Calculated properties

r2SCAN+rVV10 gives KP2 (P2_1/m, no. 11) (no spin) a volume of 30 Å³/atom. r2SCAN predicts that ErRhGe (Pnma) has a volume of 18 Å³/atom.